Computed values

We ran DFT (LDA) on CuAu-ordered AlGaAs2 in No. 115 and found that its volume of the conventional unit cell is 88.44 Å³ and its number of formula units Z is 1. We ran DFT-PBEsol on C15 TiCo2 in Fd-3m and found that its volume of the conventional unit cell is 281.4 Å³ and its number of formula units Z is 8. We ran DFT (LDA) on WTi3 in P2/m and found that its volume of the conventional unit cell (Z = 1) is 62.74 Å³ and its volume per atom is 15.69 Å³. We ran DFT-r2SCAN on Ag7In in Fm-3m and found that its volume of the conventional unit cell is 568.6 Å³ and its number of atoms in the cell is 32. When CrMnB8 in No. 10 is calculated with PET-OMat-S (machine-learned potential), the volume of the conventional unit cell is 72.66 Å³ and the number of formula units Z is 1. We ran DFT-r2SCAN on half-Heusler MgCuSn and found that its volume of the conventional unit cell (Z = 4) is 235.8 Å³. We ran r²SCAN+rVV10 on Mn4H7 in No. 215 and found that its volume of the conventional unit cell is 73.37 Å³ and its number of atoms in the cell is 11. When Ba2Mg6In in C2/m is calculated with PET-OMat-S (machine-learned potential), the volume of the conventional unit cell is 548.0 Å³ and the number of atoms in the cell is 18.